LiV5O8 (R-3m)
functional: r2SCAN
net moment: 0.00 μB/formula unit

Ta4OsCs5OF29 (P1)
functional: r2SCAN+rVV10
net moment: 0.00 μB/formula unit

RhSbTe (P21/c)
functional: r2SCAN
net moment: 0.00 μB/formula unit

In3HgBa2 (Cm)
functional: r2SCAN
net moment: 0.00 μB/formula unit

Mn2Fe4Co (R3m)
functional: PBEsol
remark: doubtful; another spin order may be lower
net moment: 3.19 μB/formula unit

NiCr2O4 (Fd-3m)
functional: r2SCAN+D4
remark: in its own antiferromagnetic order
net moment: 0.00 μB/formula unit

La2Ba2Sb3 (I213)
functional: r2SCAN
net moment: 0.96 μB/formula unit

CoRu7W2 (P3m1)
functional: LDA
net moment: 0.29 μB/formula unit

scheelite-type silver pertechnetate
functional: r2SCAN+rVV10
net moment: 0.00 μB/formula unit

Co3Mn3MgP4 (P-6m2)
functional: PBE
net moment: 0.00 μB/formula unit

cubic europous fluoride
functional: AM05
net moment: 7.00 μB/formula unit

Ca7GeRu16O48 (P31m)
functional: r2SCAN
net moment: 0.00 μB/formula unit

VO (vanadium(II) oxide) (C2/m)
functional: r2SCAN+U
net moment: 0.00 μB/formula unit

OsRb2F6 (Fm-3m)
functional: LDA
remark: another spin order may be lower
net moment: 2.00 μB/formula unit

SrSc4Ru3Sb (P4/nmm)
functional: r2SCAN
net moment: 0.00 μB/formula unit

Ba2Sc2O5 (Pc)
functional: r2SCAN
net moment: 0.00 μB/formula unit